Computed values

Calculations on SnGaAg4CsAs4Se12 (I-4, No. 82) with r2SCAN+rVV10 yield a cell volume V of 1266 Å³ and a number of atoms in the cell of 46.
Calculations on magnesium hexafluorogermanate (Pna21, No. 33) with r2SCAN meta-GGA yield a cell volume V of 726.4 Å³ and a number of atoms in the cell of 64.
Calculations on H4SnNCl3 (R3, No. 146) with r2SCAN+D3(BJ) yield a cell volume V (hexagonal axes, Z = 3) of 536.3 Å³.
With rev-vdW-DF2, we obtain for 2H-tungsten(IV) telluride (P63/mmc, No. 194) a cell volume V of 152.8 Å³ and a number of atoms in the cell of 6.
Calculations on Y2In3NpTe6 (yttrium indium neptunium telluride) (C2/m, No. 12) with r2SCAN+rVV10 yield a cell volume V of 811.4 Å³ and a number of formula units Z of 2.
With rVV10, we obtain for PtGeSe2 (P4mm, No. 99) a cell volume V (4 atoms) of 92.38 Å³.
With GGA-PBEsol, we obtain for MnCo (P-6m2) a cell volume V (2 atoms) of 20.22 Å³ and a volume per atom of 10.11 Å³.
With GGA-PBEsol, we obtain for strontium molybdate(VI) (Cmcm, No. 63) a cell volume V (24 atoms) of 391.3 Å³ and a volume per atom of 16.30 Å³.
With HSE06 hybrid DFT, we obtain for zircon-type bismuth vanadium tetraoxide a cell volume V of 342.6 Å³ and a number of formula units Z of 4.
With PBE+D3, we obtain for Cu2In2S3Se (C2) a cell volume V (16 atoms) of 350.9 Å³.
With DFT-LDA, we obtain for Pb3SSe2 (C2/c, No. 15) a cell volume V (Z = 4) of 628.7 Å³ and a volume per atom of 26.20 Å³.
Calculations on MgCd2ZnSe4 (magnesium cadmium zinc selenide) (I-4, No. 82) with GGA-PBE yield a cell volume V of 438.2 Å³ and a number of formula units Z of 2.
Calculations on Ba2RhGe (barium rhodium germanide) (R3m, No. 160) with r2SCAN meta-GGA yield a cell volume V (hexagonal axes) of 453.4 Å³, a number of formula units Z of 3 and a volume per atom of 37.78 Å³.
Calculations on intermetallic CoNiCu2 (P3m1, No. 156) with EAM (force field) yield a cell volume V of 45.75 Å³, a number of formula units Z of 1 and a volume per atom of 11.44 Å³.
With GGA-PBE, we obtain for rhombohedral Al4C3 (R-3m) a cell volume V (hexagonal axes) of 244.7 Å³, a number of atoms in the cell of 21 and a volume per atom of 11.65 Å³.
With r2SCAN meta-GGA, we obtain for VCs2SbO6 (Pnma, No. 62) a cell volume V of 760.0 Å³ and a number of formula units Z of 4.